Formula	Space group	System	Method	Remark	Result
ordered W0.625Mo0.375	R32	-	r2SCAN	without LO-TO splitting	ω_max(Γ) 269 1/cm
NaBaVO4	P1	-	r2SCAN+U	-	calculated density 4.21 g/cc
Mn2FeCo3Si2	P-4m2	-	r2SCAN+rVV10	-	ΔE_f -0.42 eV/atom
LiIr	P63/mmc	-	r2SCAN	-	calculated density 12.47 g/cc; cohesive energy per atom 4.61 eV/atom; density of states at the Fermi level 0.54 per eV per atom
LaZrSn	P4/nmm	(0 0 1) facet	PBE	-	E_vac − E_F 2.50 eV
OsAsP	Pmn21	-	HSE06, on the structure from vdW-DF3-opt2, of the electrons alone	-	n_HSE06 3.888; HSE06-calculated refractive-index anisotropy Δn 0.339
AgSiAsTe	Pca21	-	r2SCAN	-	volume 25.6 Å³ per atom
antiperovskite Ca3SnO	Pm-3m	-	HSE06	-	theoretical band gap 0.35 eV
RbSnP	P63mc	-	HSE06	-	theoretical band gap 1.30 eV
Pr2MgO4	Pbam	-	HSE06	4f levels left out	theoretical band gap 3.69 eV
ZnZr2N2Cl4	Pmm2	-	HSE06	-	theoretical E_g (direct) 3.09 eV
Y2PBr2	R-3m	-	vdW-DF3-opt2	-	volume 26.6 Å³ per atom